Computed values

HSE06 gives NaRa2O6Br in Fm-3m (-1.5% biaxial strain in the (001) plane) a lowest optical phonon frequency at Γ (imaginary shown as negative) of 90.13 1/cm.

LDA predicts that NaSbOCl4 in C2/m has a lowest optical phonon frequency at Γ (imaginary shown as negative) of -131.2 1/cm.

r2SCAN predicts that BaSr<sub>3</sub>AsGe<sub>3</sub> in Pmm2 (remark: doubtful: the k-mesh, or the interpolation on it, may be too coarse) has a lowest optical phonon frequency at Γ (imaginary shown as negative) of 41.43 1/cm.

BEEF-vdW predicts that WFeCoSi in F-43m has a lowest optical phonon frequency at Γ (imaginary shown as negative) of 194.0 1/cm.